Simulation summary

1. TiMo3 [Immm]: HSE06 unit cell volume (8 atoms) 123.4 Å³
2. rhombohedral Na₂HfCl₆ [R3̄]: r²SCAN+rVV10 unit cell volume (hexagonal axes, Z = 3) 683.9 Å³
3. tetragonal Ag₅F₄Br [I4/m]: LDA unit cell volume 301.0 Å³, number of formula units Z 2
4. tetragonal ZnBeGeSiN₄ [I4̄]: r²SCAN unit cell volume (Z = 2) 155.7 Å³
5. Cd2SeTe [P-4m2]: BLYP unit cell volume 139.9 Å³, number of atoms in the cell 4, volume per atom 34.97 Å³
6. orthorhombic Li₃CuS₂ [Ibam]: r²SCAN+D4 unit cell volume 379.0 Å³, number of atoms in the cell 24, volume per atom 15.79 Å³
7. tetragonal NbMoRhAl [P4mm]: PET-MAD-S 1.6 (machine-learned potential) unit cell volume 61.90 Å³, number of atoms in the cell 4
8. triclinic NaCoTaO₄ [P1]: r²SCAN+U unit cell volume (63 atoms) 713.8 Å³
9. ilmenite CdSnO3 [R-3]: LDA unit cell volume (hexagonal axes, 30 atoms) 374.4 Å³, volume per atom 12.48 Å³
10. orthorhombic Ba₃Pd₂Cd₂ [Immm]: PBEsol (remark: doubtful: it relaxed to a cell whose proportions differ from the given one's by over 8%) unit cell volume (14 atoms) 430.2 Å³
11. RbCd2Zn2As3 [P-4m2]: r²SCAN (remark: doubtful) unit cell volume 200.6 Å³, number of formula units Z 1
12. orthorhombic ZnGeN2 [Pna21]: PBEsol unit cell volume (16 atoms) 181.2 Å³
13. tetragonal Rb₂CdF₂I₂ [I4/mmm]: r²SCAN unit cell volume (Z = 2) 403.3 Å³
14. tetragonal SrCuIn₃ [I4mm]: PET-MAD-S 1.6 (machine-learned potential) unit cell volume 247.7 Å³, number of atoms in the cell 10
15. CrBr3 [R-3]: r²SCAN+rVV10 unit cell volume (hexagonal axes, Z = 6) 635.0 Å³, volume per atom 26.46 Å³
16. orthorhombic TlMoO₂F₃ [Imma]: r²SCAN+rVV10 unit cell volume 447.4 Å³, number of formula units Z 4, volume per atom 15.98 Å³